DFT results

[PET-OMat-S (machine-learned potential)] Ni7Si [Fm-3m]: unit cell volume = 342.9 Å³, number of atoms in the cell = 32, volume per atom = 10.72 Å³
[GGA-PBEsol] Zn2Sr [Fd-3m, no. 227]: unit cell volume (Z = 8) = 519.5 Å³